Computed values

Ti₃SnS₈ (P4̄, tetragonal)
functional: PBEsol
unit-cell volume (Z = 1): 296.5 Å³
volume per atom: 24.71 Å³

AlGa₃P₃N (Amm2, orthorhombic)
functional: r2SCAN
conventional cell volume: 282.2 Å³
number of formula units Z: 2

HfTiN2 (P4/mmm)
functional: r2SCAN
unit cell volume: 42.68 Å³
number of atoms in the cell: 4

GaCd₂AgS₄ (Pmn2₁, orthorhombic)
functional: r2SCAN+D4
unit-cell volume (16 atoms): 370.8 Å³

CrAlO₃ (R3̄, rhombohedral)
functional: r2SCAN+U
cell volume V (hexagonal axes, Z = 6): 273.6 Å³

SrSnO₃ (strontium tin oxide) (R3̄c, rhombohedral)
functional: r2SCAN
unit cell volume (hexagonal axes, Z = 6): 398.0 Å³
volume per atom: 13.27 Å³

Mn3Au11 (C2/m)
functional: r2SCAN
cell volume V (Z = 2): 476.6 Å³

TlTaO3F2 (Cc)
functional: HSE06
unit cell volume: 382.2 Å³
number of atoms in the cell: 28
volume per atom: 13.65 Å³

Nb2Mo2CN3 (P3m1)
functional: MACE-MPA-0 (machine-learned potential)
volume of the conventional unit cell (8 atoms): 85.59 Å³

Ti₃Mg₂O₈ (P4₃32, cubic)
functional: r2SCAN
volume of the unit cell (52 atoms): 597.5 Å³
volume per atom: 11.49 Å³

Zr₅CS₅ (C2/m, monoclinic)
functional: r2SCAN
unit cell volume: 404.4 Å³
number of atoms in the cell: 22

Ni4B3 (C2/c)
functional: PET-OMAD-S (machine-learned potential)
unit cell volume: 231.2 Å³
number of atoms in the cell: 28

NiCuAl2 (P4/mmm)
functional: PBE
conventional cell volume (4 atoms): 50.72 Å³
volume per atom: 12.68 Å³

SnLa₂Ge₂ (P4/mbm, tetragonal)
functional: r2SCAN
unit cell volume: 264.6 Å³
number of formula units Z: 2
volume per atom: 26.46 Å³

Ga₄NP₃ (P3m1, trigonal)
functional: PET-OMat-S+D3(BJ) (machine-learned potential)
cell volume V (Z = 1): 143.8 Å³

Pb2ZnI6 (P-31m)
functional: r2SCAN+D3(BJ)
unit cell volume: 360.9 Å³
number of formula units Z: 1
volume per atom: 40.10 Å³

Lu3InC (Pm-3m)
functional: PET-MAD-S 1.6 (machine-learned potential)
unit-cell volume (Z = 1): 106.6 Å³
volume per atom: 21.32 Å³

KOs2O6 (Fd-3m)
functional: rev-vdW-DF2
unit cell volume: 1043 Å³
number of atoms in the cell: 72

BaPbHfZrO6 (F-43m)
functional: SevenNet-l3i5 (machine-learned potential)
volume of the conventional unit cell: 595.6 Å³
number of atoms in the cell: 40

SiGeS₄ (P2₁, monoclinic)
functional: LDA
cell volume V: 262.3 Å³
number of formula units Z: 2

Ta2Fe3Pd (P63/mmc)
functional: PBE
conventional cell volume (Z = 2): 166.7 Å³
volume per atom: 13.89 Å³

ordered Cd₀.₅Zn₀.₅Se (P6₃mc, hexagonal)
functional: r2SCAN
unit cell volume (8 atoms): 204.7 Å³

Au₅Ru₃ (Cmcm, orthorhombic)
functional: r2SCAN
cell volume (160 atoms): 2563 Å³

PaVO5 (Pbcm)
functional: PBEsol
volume of the unit cell: 372.1 Å³
number of formula units Z: 4

NiRb₂Br₆ (Fm3̄m, cubic)
functional: r2SCAN+U+rVV10
cell volume: 1045 Å³
number of atoms in the cell: 36
volume per atom: 29.04 Å³

ScHgCsTe₃ (Cmcm, orthorhombic)
functional: r2SCAN
unit cell volume (24 atoms): 865.7 Å³

Ru₂NbTa (P4/mmm, tetragonal)
functional: PBE
conventional cell volume: 64.32 Å³
number of formula units Z: 1

TaSe (R3̄m, rhombohedral)
functional: r2SCAN+D4
conventional cell volume (hexagonal axes, Z = 6): 255.7 Å³
volume per atom: 21.31 Å³

SrAl₂S₄ (strontium thioaluminate) (Cccm, orthorhombic)
functional: r2SCAN
volume of the unit cell (28 atoms): 663.3 Å³

Nb₂HfN₃ (P3̄m1, trigonal)
functional: PBE
cell volume V (6 atoms): 66.41 Å³

PtRuTi (P6₃/mmc, hexagonal)
functional: LDA
cell volume (Z = 2): 85.43 Å³

GeSiO₄ (I4₁md, tetragonal)
functional: PBEsol
unit cell volume: 207.2 Å³
number of formula units Z: 4
volume per atom: 8.633 Å³